| Compound | Space group | Method | Cell volume (hexagonal axes) [Å³] | Number of formula units Z |
|---|---|---|---|---|
| CoF3 (cobalt fluoride) | R-3c, no. 167 | r2SCAN | 288.0 | 6 |